Ba2HfTiO6 (Fm-3m) by r2SCAN -> total magnetic moment per atom 0.0 μB/atom
Ba2FeRuO6 (I4/mmm) by r2SCAN+U -> total magnetic moment per atom 0.0 μB/atom
covellite CuS (P6_3/mmc) by r2SCAN+rVV10 -> total magnetic moment per atom 0.0 μB/atom
Na2MnN2 (P-3m1), (11-20) slab, 8.9 Å thick film by LDA -> total magnetic moment per atom 0.3 μB/atom
Ra3Ga3NbSi2O14 (P1) by r2SCAN -> total magnetic moment per atom 0.0 μB/atom
MnPdAs2 (P-3m1) by r2SCAN -> total magnetic moment per atom 0.0 μB/atom
Ta4Ge2B3 (P6_3/mcm) by r2SCAN -> total magnetic moment per atom 0.0 μB/atom
TmAlO3 (Pnma) by PBE (remark: 4f moments left out) -> total magnetic moment per atom 0.0 μB/atom
NaAlSe2 (I4/mcm) by r2SCANh -> total magnetic moment per atom 0.0 μB/atom
Si2P2Se (Cc) by r2SCAN -> total magnetic moment per atom 0.0 μB/atom
TlSc5S8 (C2/m) by r2SCAN -> total magnetic moment per atom 0.0 μB/atom
GdB6 (Pm-3m) by PBEsol -> total magnetic moment per atom 1.0 μB/atom
D022 NbAl3 (I4/mmm) by r2SCAN -> total magnetic moment per atom 0.0 μB/atom
Bi2MnO2F5 (P-1) by PBE+U -> total magnetic moment per atom 0.4 μB/atom
Pr2Ti2O3Se2 (I4/mmm) by r2SCAN (remark: 4f moments left out) -> total magnetic moment per atom 0.0 μB/atom
FePtNi2 (Pmm2), -4.5% biaxial strain in the (001) plane, other dimensions held by PBE -> total magnetic moment per atom 1.1 μB/atom